With hybrid DFT (HSE06), we obtain for K₂SeSO₈ [P1, No. 1] (remark: doubtful: it relaxed to a cell whose proportions differ from the given one's by over 8%) a volume of the conventional unit cell (Z = 1) of 208.7 Å³ and a volume per atom of 17.39 Å³.
With r2SCAN+U, we obtain for NH4MnF3 [Pnma] a volume of the conventional unit cell (Z = 4) of 302.8 Å³.
With DFT (r2SCAN), we obtain for CuAsSe₄ [I4₁md, No. 109] a volume of the conventional unit cell (Z = 4) of 545.9 Å³ and a volume per atom of 22.75 Å³.
Calculations on YSc4Cu5 [P4/mmm] with DFT (r2SCAN) yield a volume of the conventional unit cell (Z = 1) of 176.5 Å³ and a volume per atom of 17.65 Å³.
Calculations on Li₂PtIn [F-43m, No. 216] with MACE-MPA-0 (machine-learned potential) yield a volume of the conventional unit cell of 263.8 Å³ and a number of formula units Z of 4.
Calculations on TiMo3B4 [Pmm2] with r2SCAN+SOC yield a volume of the conventional unit cell (Z = 1) of 82.17 Å³.
With r2SCAN-L, we obtain for Ta₅W₄Mo [P4/mmm, No. 123] a volume of the conventional unit cell of 169.5 Å³, a number of formula units Z of 1 and a volume per atom of 16.95 Å³.
Calculations on TiNbSn₂ [Pm, No. 6] with DFT (r2SCAN) yield a volume of the conventional unit cell of 882.2 Å³ and a number of formula units Z of 11.